r2SCAN gives BAsO3 (Cc) a volume of the conventional unit cell of 277.4 Å³ and a number of atoms in the cell of 20.
r2SCAN predicts that Mn$_2$FeAlC (P4/mmm, No. 123) has a volume of the conventional unit cell (5 atoms) of 59.70 Å³.